TM gives Cd3Te2Se (space group Cmc21, #36) an energy of formation of -0.4 eV/atom.